First-principles data

Within r2SCAN with spin–orbit coupling, Ca2Zn2P3 in C2/m (remark: The undoped crystal's own electrons and holes change the coefficient by 10 μV/K or more up to 10¹⁸ per cm³ at 600 K and up to 10¹⁹ at 900 K, and the second set's often at heavier doping and lower temperature too. Those values hang on the gap, and on giving electrons and holes the same relaxation time. r2SCAN usually makes a gap too narrow. HSE06 gives these bands a gap of 0.98 eV) is found to have a relaxation-time-normalized conductivity at 300 K (undoped, third-highest principal value) of 9.7e-06 ×10¹⁸ per Ω m s, a relaxation-time-normalized conductivity at 600 K (undoped, third-highest principal value) of 0.0065 ×10¹⁸ per Ω m s and a relaxation-time-normalized conductivity at 900 K (undoped, third-highest principal value) of 0.063 ×10¹⁸ per Ω m s. Within r2SCAN with spin–orbit coupling, Au$_{2}$Tl$_{2}$P$_{2}$Se$_{6}$ in No. 12 (remark: The undoped crystal's own electrons and holes change the coefficient by 10 μV/K or more up to 10¹⁸ per cm³ at 900 K, and the second set's often at heavier doping and lower temperature too. Those values hang on the gap, and on giving electrons and holes the same relaxation time. r2SCAN usually makes a gap too narrow. HSE06 gives these bands a gap of 1.55 eV) is found to have a relaxation-time-normalized electrical conductivity of the undoped crystal at 600 K of 0.00018 ×10¹⁸ per Ω m s and a relaxation-time-normalized electrical conductivity of the undoped crystal at 900 K of 0.012 ×10¹⁸ per Ω m s. InAlSb2 in R3m was studied in r2SCAN with spin–orbit coupling (remark: The undoped crystal's own electrons and holes change the coefficient by 10 μV/K or more up to 10¹⁸ per cm³ at 900 K, and the second set's often at heavier doping and lower temperature too. Those values hang on the gap, and on giving electrons and holes the same relaxation time. r2SCAN usually makes a gap too narrow. HSE06 gives these bands a gap of 0.91 eV), where its relaxation-time-normalized electrical conductivity of the undoped crystal parallel to the a axis at 600 K equals 0.0032 ×10¹⁸ per Ω m s, its relaxation-time-normalized electrical conductivity of the undoped crystal parallel to the a axis at 900 K equals 0.074 ×10¹⁸ per Ω m s, its σ$_{c}$/τ (undoped, 600 K) equals 0.0023 ×10¹⁸ per Ω m s and its σ$_{c}$/τ (undoped, 900 K) equals 0.055 ×10¹⁸ per Ω m s. the mercury aluminum telluride HgAl$_{2}$Te$_{4}$ in No. 82 was studied in HSE06 with spin–orbit coupling, where its relaxation-time-normalized electrical conductivity of the undoped crystal parallel to the a axis at 900 K equals 0.00021 ×10¹⁸ per Ω m s and its σ$_{c}$/τ (undoped, 900 K) equals 0.00013 ×10¹⁸ per Ω m s. Within r2SCAN with spin–orbit coupling, LaCuSe2 in P21/c is found to have a relaxation-time-normalized electrical conductivity of the undoped crystal at 600 K of 4.1e-05 ×10¹⁸ per Ω m s and a relaxation-time-normalized electrical conductivity of the undoped crystal at 900 K of 0.0033 ×10¹⁸ per Ω m s. Within r2SCAN with spin–orbit coupling, ordered Cd$_{0.5}$Zn$_{0.5}$O in No. 115 (remark: The undoped crystal's own electrons and holes change the coefficient by 10 μV/K or more up to 10¹⁹ per cm³ at 600 K and up to 10²⁰ at 900 K, and the second set's often at heavier doping and lower temperature too. Those values, of which some even have their sign reversed, hang on the gap, and on giving electrons and holes the same relaxation time. r2SCAN usually makes a gap too narrow. HSE06 gives these bands a gap of 1.44 eV) is found to have a relaxation-time-normalized electrical conductivity of the undoped crystal parallel to the a axis at 300 K of 0.0022 ×10¹⁸ per Ω m s, a relaxation-time-normalized electrical conductivity of the undoped crystal parallel to the a axis at 600 K of 0.20 ×10¹⁸ per Ω m s, a relaxation-time-normalized electrical conductivity of the undoped crystal parallel to the a axis at 900 K of 1.0 ×10¹⁸ per Ω m s, a σ$_{c}$/τ (undoped, 300 K) of 0.0018 ×10¹⁸ per Ω m s, a σ$_{c}$/τ (undoped, 600 K) of 0.17 ×10¹⁸ per Ω m s and a σ$_{c}$/τ (undoped, 900 K) of 0.93 ×10¹⁸ per Ω m s. Within r2SCAN with spin–orbit coupling, the bismuth indium sulfide BiInS$_{2}$ in No. 12 (remark: The undoped crystal's own electrons and holes change the coefficient by 10 μV/K or more up to 10²⁰ per cm³ at 300 K, up to 10²⁰ at 600 K and up to 10²⁰ at 900 K, and the second set's often at heavier doping and lower temperature too. Those values hang on the overlap, and on giving electrons and holes the same relaxation time. r2SCAN can close a real gap. HSE06 gives these bands no gap) is found to have a relaxation-time-normalized conductivity at 300 K (undoped, third-highest principal value) of 8.7 ×10¹⁸ per Ω m s, a relaxation-time-normalized conductivity at 600 K (undoped, third-highest principal value) of 9.5 ×10¹⁸ per Ω m s and a relaxation-time-normalized conductivity at 900 K (undoped, third-highest principal value) of 11 ×10¹⁸ per Ω m s. Within HSE06 with spin–orbit coupling, the strontium tin telluride Sr$_{2}$SnTe$_{3}$ in No. 71 is found to have a relaxation-time-normalized electrical conductivity of the undoped crystal parallel to the a axis at 900 K of 0.00020 ×10¹⁸ per Ω m s, a σ$_{b}$/τ (undoped, 900 K) of 0.0071 ×10¹⁸ per Ω m s and a σ$_{c}$/τ (undoped, 900 K) of 7.7e-05 ×10¹⁸ per Ω m s.